Simulation summary

Mn2Cu2Al3 [Cmmm, #65] | DFT-r2SCAN | average partial charge on manganese by Bader partitioning: -0.22 e | average partial charge on copper by Bader partitioning: -1.07 e | average partial charge on aluminum by Bader partitioning: 0.86 e